[r²SCAN+U] WOF3 (space group P212121): elastic stiffness C44 = 36.0 GPa, elastic stiffness C55 = 40.3 GPa, elastic stiffness C66 = 24.3 GPa
[r²SCAN+U] SrCrO2 (space group P4/mmm): site magnetic moment (max.) = 2.82 μB, saturation magnetisation μ_0M_s = 0.00 T, magnetic energy difference ΔE = E_other − EFM (lowest-energy other order) = -265 meV per magnetic atom
[AM05] ordered PbSe0.8Te0.2 (space group R3m): calculated energy gap = 0.77 eV
[r²SCAN] (111) Ca2Pt6B surface (space group Fm-3m), CaPt3-terminated, with B beneath: mean in-plane tensile surface stress = 2.0 N/m
[r²SCAN] Ti2Ru5GeB2 (space group P4/mbm): Ru–B nearest-neighbor distance = 2.16 angstrom, Ru–Ge nearest-neighbor distance = 2.53 angstrom, Ti–B nearest-neighbor distance = 2.60 angstrom
[HSE06 with spin–orbit coupling] LaCuSi (space group P63/mmc): number density of carriers of each sign without doping at 300 K = 8.5e+20 cm^-3, number density of carriers of each sign without doping at 600 K = 9e+20 cm^-3, number density of carriers of each sign without doping at 900 K = 1e+21 cm^-3
[r²SCAN] CaLaGaAl (space group F-43m): Ca–Al nearest-neighbor distance = 3.24 angstrom, Ca–Ga nearest-neighbor distance = 3.24 angstrom, La–Ga nearest-neighbor distance = 3.24 angstrom
[r²SCAN] CoIr (space group Pnma): mass per unit volume = 16.50 g cm⁻³, ΔE vs. competing phases = 49 meV/atom, cohesive energy of the solid = 5.88 eV/atom, electronic DOS g(EF) = 1.09 per eV per atom
[r²SCAN+rVV10] NbS4I (space group C2/c): elastic stiffness C11 = 24.1 GPa, elastic stiffness C12 = 7.8 GPa, elastic stiffness C13 = 18.9 GPa, elastic stiffness C22 = 27.7 GPa, elastic stiffness C23 = 7.7 GPa, elastic stiffness C33 = 123 GPa
[r²SCAN+rVV10 shifted to the HSE06 gap] RbLiScBr5 (space group C2/c): direct absorption onset at α = 1 μm⁻¹ = 4.43 eV, calculated E_onset − Eg = 0.15 eV, direct absorption onset at α = 10 μm⁻¹ = 4.64 eV, coefficient of direct absorption for 589 nm light = 0.00 per μm, ideal solar cell efficiency for a 0.5 μm thick absorber with direct absorption only = 0.0 %
[rVV10] NbMn2Te6 (space group C2/m): mean atomic volume = 27.0 A^3/atom
[r²SCAN with HSE06 band edges] BaZrN2 (space group P4/nmm), missing barium atom (v_Ba), Δμ at the growth limit of lowest defect ΔHf: energy of defect formation with the Fermi level at the gap centre = 3.08 eV
[r²SCAN+rVV10] ordered RaTe0.5S0.5 (space group R-3m): energy above the hull (EAH) = 28 meV/atom, cohesive energy of the solid = 4.35 eV/atom, mass per unit volume = 6.20 g cm⁻³, formation energy per atom including spin-orbit coupling = -2.111 eV/atom
[r²SCAN+U] CeAsO3 (space group P21/m): elastic stiffness C44 = 10.9 GPa, elastic stiffness C55 = 58.5 GPa, elastic stiffness C66 = 42.8 GPa, elastic stiffness C15 = 12.3 GPa, elastic stiffness C25 = 6.5 GPa, elastic stiffness C35 = 13.0 GPa
[GGA-PBEsol] La3ZnGa2 (space group P4/mmm): lowest optical phonon frequency at Γ (imaginary shown as negative) = 60.35 cm⁻¹
[r²SCAN] SrRh6SiSb3 (space group P-6m2), 121Sb Mössbauer spectrum: Sb IS vs. InSb = 1.67 mm/s, e²qQ for Sb = -5.13 mm/s, electric field gradient Vzz at Sb = 11.7 ×10²¹ V/m², η of the EFG at Sb = 0.68